Computed values

| crystal | space group | system | theory | remark | result |
|---|---|---|---|---|---|
| NbVMoAl | Ama2 | - | DFT-LDA | - | electronic density of states near the Fermi level (within about 0.4 eV) 1.148 states/eV per atom |
| Fe2Co3NiPd2 | P-1 | - | HISS | - | electronic density of states near the Fermi level (within about 0.4 eV) 0.257 states/eV per atom; spin polarization near EF -18.59 %; largest local magnetic moment (spin contribution) 3.247 μ_B |
| BaNiSn | C2/m | - | DFT-LDA | - | electronic density of states near the Fermi level (within about 0.4 eV) 0.619 states/eV per atom |
| ScZrRu2 | Fm-3m | neutral Ru-on-Zr antisite, 32-atom cell | HSE06 hybrid DFT | doubtful: the average over energy may be far from the value at the Fermi level itself, and can even change the other way | electronic density of states near the Fermi level (within about 0.4 eV) 0.316 states/eV per atom |
| Pt2CuGa | I4/mmm | neutral vacancy on the Ga sublattice (V_Ga), 32-atom supercell | r2SCAN+SOC | - | electronic density of states near the Fermi level (within about 0.4 eV) 0.312 states/eV per atom |
| WMo2O8 | P-3m1 | biaxially strained by +3% in the (0001) plane | vdW-DF-cx | doubtful: it relaxed to a cell whose proportions differ from the given one's by over 8% | electronic density of states near the Fermi level (within about 0.4 eV) 0.354 states/eV per atom; E_strain 6.239 meV/atom; ⟨σ∥⟩ (tension positive) 1.535 GPa |
| Pd2AuGa2 | P4/mbm | Cd substituting for Au, 1 in 6 | r2SCAN+SOC | doubtful | electronic density of states near the Fermi level (within about 0.4 eV) 0.256 states/eV per atom |
| BaAuGe | P2_13 | - | HSE06 hybrid DFT | - | electronic density of states near the Fermi level (within about 0.4 eV) 0.398 states/eV per atom |